Calculated properties

Calculations on AuInSe2 (space group I-42m) with r2SCAN+rVV10 yield an energy offset between the first and second valence bands of 0.45 eV.